Crystal; Space group; Case; Functional; Remark; Result
NbMnP2; Pnma, orthorhombic; -; DFT-r2SCAN; -; bulk resistivity times mean free path along the axis where the product is largest 90.9 ×10⁻¹⁶ Ω m²
TiTaRu2; Fm-3m; -; PBEsol+DMFT at 600 K with a fixed double counting; -; magnetic-ion contribution to the states at the poorer edge of the DMFT gap (0 if there is no gap or a wide band sets it) 0.00 %
zinc blende GaSb; -; H_i-V_Sb associate; DFT-HSE06; "v_Sb–H_i can rearrange into a lower defect; v_Sb can rearrange into a lower defect"; "binding energy Eb for p-type limit, EF = Ev (positive = bound) 1.46 eV; binding energy Eb for EF = Ev + Eg/2 (positive = bound) 1.73 eV; binding energy Eb for neutral pair from neutral constituents (positive = bound) 2.24 eV"
BaZn2Si2O7; Cmcm, orthorhombic; H_i defect, Δμ at the growth limit of lowest defect ΔHf; r²SCAN with HSE06 band edges; -; "defect formation energy of the +1 charge state for EF at the valence band edge -1.97 eV; defect formation energy of the -1 charge state for EF at the valence band edge 6.10 eV"
LiZn2ScS4(120); Pmn21, orthorhombic; -; r²SCAN+rVV10; -; surface formation energy 0.58 J/m²
FeCo5Pd; R3m, rhombohedral; -2.4% [11-20] uniaxial strain, lateral dimensions fixed; DFT-PBEsol; -; "mean NN distance 2.431 Å; minimum first-shell distance around Co 2.405 Å; longest Co–X distance (X = first-shell neighbor) 2.637 Å"
Zr5CBi3; P63/mcm; -; DFT-r2SCAN; -; "Bi 6p electron count per atom (filled states) 3.5; centroid of the occupied Bi 6p PDOS (EF = 0) -3.89 eV"
Mn2InW3Se8; Cm, monoclinic; -; DFT-HSE06; -; calculated Eg 0.59 eV
MgAg2SnSe4; I-42m; Pb substituting for Ag, 1 in 10; DFT-HSE06; doubtful: it includes the strain energy of another functional's geometry; substitution energy 0.84 eV
V6NiSb; Pm-3, cubic; -; DFT-r2SCAN; -; "unscreened Drude ħω_p 2.96 eV; lowest plasmon frequency 19.47 eV; −ε′/ε″ (633 nm) 0.43; solar absorptance at zero transmittance 34 %; daylight transmittance of a 10 nm film 16 %; mean ε2 over 800–2500 nm (interband only, no Drude term) 60"
LuNiIn2; Cmcm, orthorhombic; -; r²SCAN+rVV10; -; N(E) within ~0.4 eV of EF 0.388 states/eV per atom
double perovskite Ca2InOsO6; -; -; DFT-r2SCAN; -; "vibrational Helmholtz free energy at 50 K 61 meV atom⁻¹; vibrational Helmholtz free energy at 100 K 60 meV atom⁻¹; vibrational Helmholtz free energy at 200 K 51 meV atom⁻¹; vibrational Helmholtz free energy at 298 K 33 meV atom⁻¹; vibrational Helmholtz free energy at 600 K -57 meV atom⁻¹; vibrational Helmholtz free energy at 1000 K -232 meV atom⁻¹"